DFT results

PET-MAD-S 1.6 (machine-learned potential) gives CuGaSeTe (#156) a unit-cell volume (4 atoms) of 98.73 Å³. rev-vdW-DF2 predicts that SnGe3Se4 (#8) has a unit-cell volume (32 atoms) of 784.3 Å³ and a volume per atom of 24.51 Å³. r²SCAN predicts that ThZr5Ni2 (#8) has a unit-cell volume of 335.0 Å³ and a number of atoms in the cell of 16. GGA-PBEsol gives HfTi3O8 (#166) a unit-cell volume (hexagonal axes) of 342.2 Å³ and a number of atoms in the cell of 36. r²SCAN+U gives Sr3Cr2Si3O12 (#230) a unit-cell volume (160 atoms) of 1866 Å³. r²SCAN+rVV10 gives Pd12In3Sn (#123) a unit-cell volume of 252.5 Å³, a number of atoms in the cell of 16 and a volume per atom of 15.78 Å³. GGA-PBEsol predicts that SrLaFeSnO6 (#7) (remark: not the ground state) has a unit-cell volume (Z = 2) of 253.6 Å³. WC predicts that WN (P63mc) has a unit-cell volume (4 atoms) of 46.61 Å³ and a volume per atom of 11.65 Å³. r²SCAN predicts that TlCu3Ti2S5 (#187) has a unit-cell volume (11 atoms) of 199.3 Å³. BEEF-vdW predicts that ZrPt6Si4 (#187) has a unit-cell volume of 172.3 Å³, a number of atoms in the cell of 11 and a volume per atom of 15.66 Å³. GGA-PBE gives NaCo5O8 (F-43m) a unit-cell volume of 553.8 Å³ and a number of formula units Z of 4. PBE+U gives FeCrGaO4 (Imma) a unit-cell volume (28 atoms) of 310.8 Å³. r²SCAN+U gives CsCoO2 (Cc) a unit-cell volume of 689.3 Å³, a number of formula units Z of 8 and a volume per atom of 21.54 Å³. r²SCAN+rVV10 gives BeThN2 (#122) a unit-cell volume of 190.2 Å³ and a number of formula units Z of 4. optB88-vdW predicts that PdCu2 (#139) has a unit-cell volume (Z = 2) of 78.50 Å³ and a volume per atom of 13.08 Å³. HSE12 gives YAuSTe (#166) a unit-cell volume (hexagonal axes) of 607.9 Å³ and a number of atoms in the cell of 24. PET-MAD-S 1.6 (machine-learned potential) predicts that CsTlClBr (#99) has a unit-cell volume (Z = 1) of 164.1 Å³ and a volume per atom of 41.03 Å³. SevenNet-0 (machine-learned potential) gives Cd3SSeTe (#8) a unit-cell volume of 366.8 Å³ and a number of formula units Z of 2. PBE+U predicts that K2EuNb2O7 (#139) has a unit-cell volume (24 atoms) of 360.2 Å³. SevenNet-l3i5 (machine-learned potential) predicts that BeZn2S3 (#156) has a unit-cell volume (6 atoms) of 109.7 Å³. r²SCAN gives Dy2MnSi (#51) a unit-cell volume (Z = 2) of 181.8 Å³. rVV10 predicts that W2SSe3 (P3m1) (remark: doubtful: it relaxed to a cell whose proportions differ from the given one's by over 8%) has a unit-cell volume of 123.8 Å³, a number of atoms in the cell of 6 and a volume per atom of 20.63 Å³. r²SCAN predicts that VPd2 (#71) has a unit-cell volume (Z = 2) of 84.68 Å³. r²SCAN predicts that Ag2ZrSe3 (#1) has a unit-cell volume of 276.6 Å³ and a number of atoms in the cell of 12.